Calculated properties

Zn₂PtSr₃ in Pnma, #62 by DFT-r2SCAN => volume of the unit cell (24 atoms) 712.8 Å³
Co₂Ce₂Si₃Ge₃ in C2, #5 by DFT (LDA) => volume of the unit cell 325.6 Å³, number of formula units Z 2
Al₃GaPt₄ in R3, #146 by DFT-r2SCAN => conventional cell volume (hexagonal axes) 350.4 Å³, number of formula units Z 3
CuZnGaF6 in P-31c by DFT-r2SCAN => unit-cell volume 214.9 Å³, number of atoms in the cell 18, volume per atom 11.94 Å³
Ta2AlC MAX phase in P63/mmc by r2SCAN+rVV10 => conventional cell volume (8 atoms) 113.4 Å³, volume per atom 14.17 Å³
NbRhSb in Pnma by DFT-PBEsol => unit cell volume 208.3 Å³, number of atoms in the cell 12
GdScO3 in Pnma by revPBE => unit cell volume 260.2 Å³, number of atoms in the cell 20, volume per atom 13.01 Å³
Cu₇Ag₂NiPd₂ in Pmm2, #25 by r2SCAN+rVV10 => volume of the unit cell (Z = 1) 153.2 Å³, volume per atom 12.77 Å³
VTaO₅ in Pm, #6 by PW91 => volume of the conventional unit cell (Z = 1) 89.62 Å³
tetragonal MoNiSr₂O₆ by DFT-r2SCAN => unit-cell volume (20 atoms) 242.2 Å³
VYO₄ in Cmcm, #63 by TM => unit cell volume (24 atoms) 353.4 Å³, volume per atom 14.72 Å³
Be₂CaPAs in I4mm, #107 by DFT-PBEsol => unit cell volume (Z = 2) 161.2 Å³